Task: estimate the r2SCAN+rVV10 result for CdHgSe2 (P-4m2).
Answer: total spin moment 0.00 μB/formula unit